* rhombohedral Mg3Ni2In2 [R-3m]: DFT (PBEsol) unit-cell volume (hexagonal axes) 364.3 Å³, number of formula units Z 3
* tetragonal TiWCo2 [P4/mmm]: MACE-MPA-0 (machine-learned potential) unit cell volume (Z = 1) 52.12 Å³, volume per atom 13.03 Å³
* trigonal CsGeBiI6 [P312]: MACE-MPA-0 (machine-learned potential) conventional cell volume (Z = 1) 479.5 Å³
* VRu2B [P-1]: DFT (r2SCAN) cell volume (Z = 20) 908.0 Å³
* ScRuIn5 [P4/mmm]: rMS-RPBEl volume of the unit cell (7 atoms) 154.5 Å³
* rock-salt CdS [Fm-3m]: PET-OMat-S (machine-learned potential) unit cell volume 166.8 Å³, number of formula units Z 4
* hexagonal MoB2 [P63/mmc]: DFT (r2SCAN) cell volume (Z = 2) 57.12 Å³
* HfZr2Ti3H6 [Pm]: SevenNet-l3i5 (machine-learned potential) cell volume 138.5 Å³, number of formula units Z 1
* orthorhombic RuSnPb [Ima2]: BLYP unit cell volume (12 atoms) 279.6 Å³
* monoclinic Sn2GeCSi8 [Cm]: DFT (PBEsol) volume of the conventional unit cell (Z = 2) 521.2 Å³
* monoclinic Ti2PS2 [C2/m]: BEEF-vdW cell volume V (10 atoms) 187.0 Å³
* hexagonal RhTe [P63/mmc]: vdW-DF-cx unit cell volume 78.80 Å³, number of atoms in the cell 4, volume per atom 19.70 Å³